formula  method  calculated least direct gap by G0W0 with spin-orbit coupling [eV]  calculated excess of the least direct gap over the band gap by G0W0 with spin-orbit coupling [eV]
alpha-ZnAl₂S₄  G0W0@r²SCAN (with r²SCAN's spin-orbit coupling added)  4.00  0.00